{"formula": "RbBiSe2", "sg": "R-3m, no. 166", "xc": "SevenNet-l3i5 (machine-learned potential)", "unit cell volume (hexagonal axes) [Å³]": 396.0, "number of formula units Z": 3}
{"formula": "YNi2", "sg": "P6_3/mmc, no. 194", "xc": "r2SCAN meta-GGA", "unit cell volume [Å³]": 181.9, "number of atoms in the cell": 12}
{"formula": "LaPt4Tl", "sg": "P6_3mc, no. 186", "xc": "r2SCAN meta-GGA", "unit cell volume [Å³]": 232.9, "number of formula units Z": 2, "volume per atom [Å³]": 19.41}
{"formula": "Mg3BN3", "sg": "Cmcm, no. 63", "xc": "r2SCAN meta-GGA", "unit cell volume (Z = 4) [Å³]": 281.1}
{"formula": "Mg3Ga3Si2TaO14", "sg": "P321", "xc": "r2SCAN+D3(BJ)", "unit cell volume [Å³]": 250.6, "number of formula units Z": 1}
{"formula": "In5GaSe4S2", "sg": "Cm", "xc": "r2SCAN+D3(BJ)", "unit cell volume (Z = 2) [Å³]": 664.6}
{"formula": "TiFeIrAl", "sg": "F-43m, no. 216", "xc": "r2SCAN meta-GGA", "unit cell volume (16 atoms) [Å³]": 210.2, "volume per atom [Å³]": 13.14}
{"formula": "Ni3Ga2Ge", "sg": "Pmma, no. 51", "xc": "r2SCAN meta-GGA", "unit cell volume (12 atoms) [Å³]": 166.1}
{"formula": "Zn4Te3S", "sg": "P-43m, no. 215", "xc": "DFT (PBEsol)", "unit cell volume [Å³]": 204.7, "number of formula units Z": 1, "volume per atom [Å³]": 25.59}
{"formula": "RbLi3Ta4O12", "sg": "Im-3, no. 204", "xc": "r2SCAN meta-GGA", "unit cell volume [Å³]": 449.2, "number of formula units Z": 2}
{"formula": "MgHgZnTe3", "sg": "Pmm2, no. 25", "xc": "r2SCAN meta-GGA", "unit cell volume [Å³]": 390.0, "number of formula units Z": 2}
{"formula": "Cu2NiWS5", "sg": "Ibam, no. 72", "xc": "HSE06+D3", "unit cell volume (Z = 8) [Å³]": 1436}
{"formula": "Ca3Ni2O5", "sg": "Cm", "xc": "PBE+U", "unit cell volume [Å³]": 253.2, "number of atoms in the cell": 20}
{"formula": "ZrCuInBi", "sg": "P4/nmm, no. 129", "xc": "DFT (PBE)", "unit cell volume (8 atoms) [Å³]": 171.1, "volume per atom [Å³]": 21.38}
{"formula": "Sc2TeSe", "sg": "P4/mmm, no. 123", "xc": "HSE06 hybrid DFT", "unit cell volume (4 atoms) [Å³]": 91.05, "volume per atom [Å³]": 22.76}
{"formula": "RbIBr4", "sg": "C2/c, no. 15", "xc": "r2SCAN+rVV10", "unit cell volume [Å³]": 849.8, "number of formula units Z": 4}
{"formula": "Sc3In2N5", "sg": "R-3m, no. 166", "xc": "DFT (PBE)", "unit cell volume (hexagonal axes) [Å³]": 364.0, "number of formula units Z": 3}
{"formula": "Pt7Sn3", "sg": "C2/m, no. 12", "xc": "DFT (PBEsol)", "unit cell volume [Å³]": 332.4, "number of atoms in the cell": 20}
{"formula": "Fr3TeSe", "sg": "P-6, no. 174", "xc": "r2SCAN+rVV10", "unit cell volume [Å³]": 492.3, "number of formula units Z": 2}
{"formula": "VWN", "sg": "Imma, no. 74", "xc": "PET-MAD-S 1.6 (machine-learned potential)", "unit cell volume [Å³]": 134.9, "number of formula units Z": 4}
{"formula": "Ga4SnSb2Te", "sg": "I-42m, no. 121", "xc": "PET-OMAD-S (machine-learned potential)", "unit cell volume (16 atoms) [Å³]": 462.8}
{"formula": "Ca4Mg2As2BiSb", "sg": "Cm, no. 8", "xc": "SevenNet-0 (machine-learned potential)", "unit cell volume [Å³]": 573.3, "number of atoms in the cell": 20}
{"formula": "MoPd3", "sg": "P63/mmc", "xc": "r2SCAN meta-GGA", "unit cell volume [Å³]": 119.4, "number of formula units Z": 2}
{"formula": "Tl2CdGeTe4", "sg": "I-42m", "xc": "PET-MAD-S 1.6 (machine-learned potential)", "unit cell volume (16 atoms) [Å³]": 525.2, "volume per atom [Å³]": 32.83}